According to r²SCAN+rVV10, Ba2RhZn [R3m] has a worst-axis resistivity scaling figure of merit ρ_0 × λ of 28.0 ×10⁻¹⁶ Ω m² and a transport spin polarisation of -4 %.
According to DFT (r2SCAN), YPt3Si [P4mm] has a worst-axis resistivity scaling figure of merit ρ_0 × λ of 15.2 ×10⁻¹⁶ Ω m².